First-principles data

a largely disordered TiZn/a-ZrO2 gate stack was studied in r2SCAN (remark: a learned potential made the glass), where its vacuum WF of the gate electrode with the dielectric removed equals 3.670 eV and its work of separation with slabs frozen at the interface geometry equals 3.366 J/m2. Within r2SCAN, a crystalline CdZr/a-HfO2 gate stack (remark: a learned potential made the glass) is found to have a vacuum WF of the gate electrode with the dielectric removed of 3.517 eV and a work of separation with slabs frozen at the interface geometry of 2.719 J/m2. a Co3V/a-Al2O3 gate stack was studied in r2SCAN (remark: a learned potential made the glass), where its vacuum WF of the gate electrode with the dielectric removed equals 4.203 eV and its work of separation with slabs frozen at the interface geometry equals 1.922 J/m2. a Lu3Hf/a-ZrO2 gate stack was studied in r2SCAN (remark: a learned potential made the glass), where its vacuum WF of the gate electrode with the dielectric removed equals 3.21 eV and its work of separation with slabs frozen at the interface geometry equals 4.71 J/m2. an Al3Cu/a-Al2O3 gate stack was studied in r2SCAN (remark: a learned potential made the glass), where its vacuum WF of the gate electrode with the dielectric removed equals 4.19 eV and its work of separation with slabs frozen at the interface geometry equals 1.64 J/m2. a Ru3Ir/a-ZrO2 gate stack was studied in r2SCAN (remark: a learned potential made the glass), where its vacuum WF of the gate electrode with the dielectric removed equals 4.556 eV and its work of separation with slabs frozen at the interface geometry equals 2.102 J/m2.